DFT results

Task: estimate the r²SCAN+rVV10 result for C₈H₉BO₅ [P1̄, No. 2].
Answer: energy above hull (E_hull) 217 meV atom⁻¹, cohesive energy (E_coh) 5.08 eV per atom and ρ 1.59 g/cm3

Q: What does DFT (r2SCAN) give for V3Mo [Fm-3m]?
A: The mean Bader atomic volume of vanadium is 12.0 Å^3 and the mean Bader atomic volume of molybdenum is 19.6 Å^3.